orthorhombic InVO₄, point defect Ga_V, site fraction 1/6 / DFT-PBEsol / net spin magnetic moment per cell 2 Bohr magnetons / largest on-site spin moment 0.642 Bohr magnetons
majindeite (Mg₂Mo₃O₈), point defect Mn_Mo, site fraction 1/6 / EV93 (remark: doubtful: a label or description may not fit the structure that was computed) / net spin magnetic moment per cell 1 Bohr magnetons / largest on-site spin moment 1.880 Bohr magnetons
orthorhombic AgCNS, point defect Mg_Ag, site fraction 1/8 / DFT-r2SCAN / net spin magnetic moment per cell 1 Bohr magnetons / largest on-site spin moment 0.141 Bohr magnetons
rhombohedral ScCuOS in R3̄m, No. 166, point defect Cl_O, site fraction 1/8 / DFT-PBEsol / net spin magnetic moment per cell 1 Bohr magnetons / largest on-site spin moment 0.123 Bohr magnetons
double perovskite Sr₂YTaO₆, point defect Ru_Ta, site fraction 1/4 / DFT-PBEsol / net spin magnetic moment per cell 3 Bohr magnetons
monoclinic RbAuI₄O₁₂ in C2, No. 5, neutral point defect Au_I (site 1 of 2), 36 atoms/cell / MS-B86bl / net spin magnetic moment per cell 1.999 Bohr magnetons / largest on-site spin moment 0.719 Bohr magnetons
bandylite (H₄CuBO₄Cl), neutral point defect Cl_Cu, 44 atoms/cell / DFT-PBEsol (remark: doubtful) / net spin magnetic moment per cell 4 Bohr magnetons
ilmenite-type CuVO₃ in R3̄, No. 148, point defect Zr_Cu, site fraction 1/8 / DFT-PBEsol / net spin magnetic moment per cell 3 Bohr magnetons / largest on-site spin moment 0.800 Bohr magnetons
NiBiF5 in C2/c, Al substituting for Ni, 1 in 4 / DFT-r2SCAN (remark: not the ground state) / net spin magnetic moment per cell 5 Bohr magnetons / largest on-site spin moment 1.555 Bohr magnetons
rhombohedral Cm₃CdO₄ in R3̄m, No. 166, neutral point defect V_Cd, 32 atoms/cell / DFT-r2SCAN / net spin magnetic moment per cell 0.361 Bohr magnetons / largest on-site spin moment 6.602 Bohr magnetons
orthorhombic Cd₂SnO₄, point defect Li_Sn, site fraction 1/4 / DFT-PBEsol / net spin magnetic moment per cell 3 Bohr magnetons / largest on-site spin moment 0.376 Bohr magnetons
rhombohedral ordered Ga₀.₇₅Al₀.₂₅P₀.₇₅Sb₀.₂₅ in R3m, No. 160, neutral point defect V_Sb, 32 atoms/cell / DFT (LDA) (remark: doubtful) / net spin magnetic moment per cell 0.913 Bohr magnetons / largest on-site spin moment 0.199 Bohr magnetons
Zn2PN3 in Cmc21, Ge substituting for P, 1 in 6 / M11 (remark: doubtful) / net spin magnetic moment per cell 0.250 Bohr magnetons / largest on-site spin moment 0.031 Bohr magnetons
rhombohedral InAl₅As₆ in R3, No. 146, neutral point defect Inᵢ, 24 atoms/cell / TPSSh (remark: doubtful) / net spin magnetic moment per cell 0.249 Bohr magnetons / largest on-site spin moment 0.012 Bohr magnetons
hexagonal La₃CrAlS₇ in P6₃, No. 173, neutral point defect Laᵢ, 24 atoms/cell / SCAN+rVV10 / net spin magnetic moment per cell 9 Bohr magnetons / largest on-site spin moment 3.952 Bohr magnetons
orthorhombic LuSeO₃Cl in Pnma, No. 62, point defect N_O (2-fold site), site fraction 1/12 / DFT-PBEsol / net spin magnetic moment per cell 1 Bohr magnetons / largest on-site spin moment 0.464 Bohr magnetons
triclinic BaPdI₄O₁₂ in P1, No. 1, point defect Sn_I (site 3 of 4), dopant: Sn, 12.5% / DFT-r2SCAN / net spin magnetic moment per cell 1 Bohr magnetons / largest on-site spin moment 0.387 Bohr magnetons
rhombohedral AgNCO in R3̄, No. 148, point defect Fe_Ag, site fraction 1/6 / r2SCAN+rVV10 / net spin magnetic moment per cell 3 Bohr magnetons / largest on-site spin moment 2.950 Bohr magnetons
stibnite Sb₂S₃ in Pnma, No. 62, point defect Ta_Sb (5-fold site), site fraction 1/16 / r2SCAN+rVV10 (remark: doubtful: the moment doesn't fit the electron count, so bands are partly filled on this k-mesh) / net spin magnetic moment per cell 0.889 Bohr magnetons / largest on-site spin moment 0.392 Bohr magnetons
monoclinic K₂Ti₂O₅ in C2/m, No. 12, point defect P_O (next to 1 Ti), site fraction 1/20 / WC / net spin magnetic moment per cell 1 Bohr magnetons / largest on-site spin moment 0.709 Bohr magnetons
rhombohedral SrUO₄ in R3̄m, No. 166, point defect Cl_O (10-fold site), site fraction 1/16 / PBEsol+U / net spin magnetic moment per cell 1 Bohr magnetons / largest on-site spin moment 0.433 Bohr magnetons
rhombohedral Ca₃Co₂O₆ in R3̄c, No. 167, point defect Ir_Co (site 1 of 2), site fraction 1/8 / DFT-r2SCAN / net spin magnetic moment per cell 12 Bohr magnetons / largest on-site spin moment 2.871 Bohr magnetons
hexagonal SiO₂ in P6₃22, No. 182, point defect Fe_Si, site fraction 1/12 / DFT-r2SCAN / net spin magnetic moment per cell 4 Bohr magnetons / largest on-site spin moment 3.450 Bohr magnetons
hexagonal WMo₂Se₂Te₄ in P6̄m2, No. 187, neutral point defect Hᵢ, 36 atoms/cell / DFT-r2SCAN (remark: doubtful) / net spin magnetic moment per cell 0.250 Bohr magnetons / largest on-site spin moment 0.130 Bohr magnetons
MgZnO2 in Pmm2, Ag substituting for Zn (site 2 of 3), 1 in 8 / r2SCAN+D3(BJ) / net spin magnetic moment per cell 1 Bohr magnetons / largest on-site spin moment 0.297 Bohr magnetons
monoclinic Cs₂TeO₂F₄ in C2/m, No. 12, neutral point defect V_Cs, 36 atoms/cell / DFT-PBEsol / net spin magnetic moment per cell 1 Bohr magnetons / largest on-site spin moment 0.150 Bohr magnetons
orthorhombic InCuHfSe₃ in Cmcm, No. 63, neutral point defect Cu_Hf, 36 atoms/cell / DD-PBE0 (remark: doubtful) / net spin magnetic moment per cell 0.500 Bohr magnetons / largest on-site spin moment 0.076 Bohr magnetons
Mg5S4Se in I4/mmm, Au substituting for Mg (next to 2 S and 4 Se), 1 in 25 / N12 (remark: doubtful: the moment doesn't fit the electron count, so bands are partly filled on this k-mesh) / net spin magnetic moment per cell 0.778 Bohr magnetons / largest on-site spin moment 0.195 Bohr magnetons
Sc₂CF₂, neutral point defect V_F in a sheet, 35 atoms/cell / DFT-PBEsol (remark: doubtful) / net spin magnetic moment per cell 0.276 Bohr magnetons / largest on-site spin moment 0.016 Bohr magnetons
tetragonal Hf₂ZrNi₄Sb₄ in I4̄2m, No. 121, point defect Co_Ni, site fraction 1/16 / DFT-r2SCAN / net spin magnetic moment per cell 1 Bohr magnetons / largest on-site spin moment 1.085 Bohr magnetons
rhombohedral Sr₃CoPtO₆ in R3̄c, No. 167, point defect In_Co, site fraction 1/4 / r2SCAN+rVV10 / net spin magnetic moment per cell 8 Bohr magnetons / largest on-site spin moment 2.433 Bohr magnetons
hexagonal-diamond Ge in P6₃/mmc, No. 194, point defect Ni_Ge, site fraction 1/48 / vdW-DF-cx (remark: doubtful) / net spin magnetic moment per cell 0.000 Bohr magnetons